{"compound": "V3SeS", "space_group": "Cmcm, No. 63", "method": "PBEsol+DMFT", "largest local d moment surviving at long times in the paramagnet [Bohr magnetons]": 0.203, "maximum short-time (τ = 0) d-shell moment [Bohr magnetons]": 1.875, "quasiparticle mass enhancement": 1.282}
{"compound": "LiVTe2", "space_group": "P63/mmc, No. 194", "method": "PBEsol+DMFT", "largest local d moment surviving at long times in the paramagnet [Bohr magnetons]": 0.429, "maximum short-time (τ = 0) d-shell moment [Bohr magnetons]": 2.095}
{"compound": "TiAgSn", "space_group": "F-43m, No. 216", "method": "PBEsol+DMFT", "remark": "not the ground state", "largest local d moment surviving at long times in the paramagnet [Bohr magnetons]": 0.660, "maximum short-time (τ = 0) d-shell moment [Bohr magnetons]": 1.788, "quasiparticle mass enhancement": 1.524}
{"compound": "L12 TiCo3", "system": "+1.5% [111] uniaxial strain", "method": "PBEsol+DMFT", "largest local d moment surviving at long times in the paramagnet [Bohr magnetons]": 0.343, "maximum short-time (τ = 0) d-shell moment [Bohr magnetons]": 1.617, "quasiparticle mass enhancement": 1.663}
{"compound": "hexagonal Mn3Ge", "space_group": "P63/mmc, No. 194", "method": "PBEsol+DMFT", "largest local d moment surviving at long times in the paramagnet [Bohr magnetons]": 3.096, "maximum short-time (τ = 0) d-shell moment [Bohr magnetons]": 3.375}
{"compound": "Nb4CO2N", "space_group": "P4/mmm, No. 123", "method": "PBEsol+DMFT", "largest local d moment surviving at long times in the paramagnet [Bohr magnetons]": 0.156, "maximum short-time (τ = 0) d-shell moment [Bohr magnetons]": 1.673, "quasiparticle mass enhancement": 1.121}
{"compound": "Ni9GeSb2", "space_group": "P4/mmm, No. 123", "system": "-3% [001] uniaxial strain", "method": "PBEsol+DMFT", "largest local d moment surviving at long times in the paramagnet [Bohr magnetons]": 0.098, "maximum short-time (τ = 0) d-shell moment [Bohr magnetons]": 1.014, "quasiparticle mass enhancement": 1.435}
{"compound": "TiNi7", "space_group": "Fm-3m", "method": "PBEsol+DMFT", "largest local d moment surviving at long times in the paramagnet [Bohr magnetons]": 0.263, "maximum short-time (τ = 0) d-shell moment [Bohr magnetons]": 1.612}
{"compound": "Sc2V2O7", "space_group": "C2/m", "method": "PBEsol+DMFT", "largest local d moment surviving at long times in the paramagnet [Bohr magnetons]": 0.817, "maximum short-time (τ = 0) d-shell moment [Bohr magnetons]": 1.608}
{"compound": "SnHfMoS6", "space_group": "P3m1", "method": "PBEsol+DMFT", "largest local d moment surviving at long times in the paramagnet [Bohr magnetons]": 0.430, "maximum short-time (τ = 0) d-shell moment [Bohr magnetons]": 1.911, "quasiparticle mass enhancement": 1.394}
{"compound": "Ni5PtAl2", "space_group": "I4/mmm, No. 139", "method": "PBEsol+DMFT", "largest local d moment surviving at long times in the paramagnet [Bohr magnetons]": 0.183, "maximum short-time (τ = 0) d-shell moment [Bohr magnetons]": 1.006, "quasiparticle mass enhancement": 1.681}
{"compound": "Lu2VNiO6", "space_group": "R-3, No. 148", "system": "using the La2VNiO6 cell parameters", "method": "PBEsol+DMFT", "largest local d moment surviving at long times in the paramagnet [Bohr magnetons]": 1.874, "maximum short-time (τ = 0) d-shell moment [Bohr magnetons]": 1.915}
{"compound": "SrTiNiAs2", "space_group": "F222, No. 22", "method": "PBEsol+DMFT", "largest local d moment surviving at long times in the paramagnet [Bohr magnetons]": 0.211, "maximum short-time (τ = 0) d-shell moment [Bohr magnetons]": 1.628, "quasiparticle mass enhancement": 1.333}
{"compound": "CoRuNi2", "space_group": "Pmm2", "system": "Pmm2 order", "method": "PBEsol+DMFT", "largest local d moment surviving at long times in the paramagnet [Bohr magnetons]": 0.741, "maximum short-time (τ = 0) d-shell moment [Bohr magnetons]": 1.617, "quasiparticle mass enhancement": 1.879}
{"compound": "MnCl4", "space_group": "P2/c, No. 13", "system": "neutral Cl self-interstitial, 30-atom supercell", "method": "PBEsol+DMFT", "largest local d moment surviving at long times in the paramagnet [Bohr magnetons]": 4.032, "maximum short-time (τ = 0) d-shell moment [Bohr magnetons]": 4.132}
{"compound": "MnNi2", "space_group": "P21/m, No. 11", "system": "-3% [100] uniaxial strain", "method": "PBEsol+DMFT", "largest local d moment surviving at long times in the paramagnet [Bohr magnetons]": 2.824, "maximum short-time (τ = 0) d-shell moment [Bohr magnetons]": 3.188}
{"compound": "CrPd3As2", "space_group": "Ibam, No. 72", "method": "PBEsol+DMFT", "largest local d moment surviving at long times in the paramagnet [Bohr magnetons]": 2.025, "maximum short-time (τ = 0) d-shell moment [Bohr magnetons]": 2.777}
{"compound": "Fe3Cu2", "space_group": "P-3m1, No. 164", "method": "PBEsol+DMFT", "largest local d moment surviving at long times in the paramagnet [Bohr magnetons]": 2.596, "maximum short-time (τ = 0) d-shell moment [Bohr magnetons]": 2.778}
{"compound": "V4Fe7RhSi4", "space_group": "P-43m, No. 215", "system": "using the Mn4Fe7RhSi4 cell parameters", "method": "PBEsol+DMFT", "largest local d moment surviving at long times in the paramagnet [Bohr magnetons]": 0.616, "maximum short-time (τ = 0) d-shell moment [Bohr magnetons]": 1.774, "quasiparticle mass enhancement": 1.777}
{"compound": "L12 PdCu3", "space_group": "Pm-3m, No. 221", "system": "substitutional Cr impurity at the Pd site, 1/8 substitution", "method": "PBEsol+DMFT", "largest local d moment surviving at long times in the paramagnet [Bohr magnetons]": 4.190, "maximum short-time (τ = 0) d-shell moment [Bohr magnetons]": 4.286}
{"compound": "HfV3O6", "space_group": "R-3, No. 148", "system": "-2.4% (0001) biaxial strain", "method": "PBEsol+DMFT", "largest local d moment surviving at long times in the paramagnet [Bohr magnetons]": 0.000, "maximum short-time (τ = 0) d-shell moment [Bohr magnetons]": 1.617}
{"compound": "TaWIr3Co3", "space_group": "Amm2, No. 38", "system": "at 5 GPa", "method": "PBEsol+DMFT", "largest local d moment surviving at long times in the paramagnet [Bohr magnetons]": 0.291, "maximum short-time (τ = 0) d-shell moment [Bohr magnetons]": 1.484, "quasiparticle mass enhancement": 1.438}
{"compound": "Sr3CuIrO6", "space_group": "C2/c", "method": "PBEsol+DMFT", "largest local d moment surviving at long times in the paramagnet [Bohr magnetons]": 0.834, "maximum short-time (τ = 0) d-shell moment [Bohr magnetons]": 0.951}
{"compound": "LiNbPtZn", "space_group": "F-43m, No. 216", "method": "PBEsol+DMFT", "largest local d moment surviving at long times in the paramagnet [Bohr magnetons]": 0.047, "maximum short-time (τ = 0) d-shell moment [Bohr magnetons]": 1.782}